First-principles data

Calculations on MnCN2 (R-3m) with r²SCAN yield a relative energy of the chalcopyrite phase of 467 meV per atom.